## MnFe2PtNi2 (C2/m)
PET-OMat-S (machine-learned potential) results
unit cell volume (12 atoms): 148.3 Å³

## Pd2HfTaSe6 (P-3m1)
r2SCAN+rVV10 results
unit cell volume: 216.8 Å³
number of formula units Z: 1

## Cu₃K₈O₈ (P1̄)
r2SCAN results
conventional cell volume (19 atoms): 305.5 Å³
volume per atom: 16.08 Å³

## ZrHf₃Cl₈ (R3m)
r2SCAN+D3(BJ) results
unit cell volume (hexagonal axes): 753.2 Å³
number of atoms in the cell: 36

## Al₄Zn₃La₂In (P4̄m2)
MS-B86bl results
volume of the conventional unit cell (Z = 1): 208.4 Å³

## carbon dioxide-III
r2SCAN+D4 results
cell volume: 163.3 Å³
number of formula units Z: 4

## YLuSi2O7 (C2)
SevenNet-l3i5 (machine-learned potential) results
cell volume V: 286.9 Å³
number of atoms in the cell: 22
volume per atom: 13.04 Å³

## ZrLaPN₄ (P2₁/m)
r2SCAN+rVV10 results
unit cell volume (Z = 2): 181.4 Å³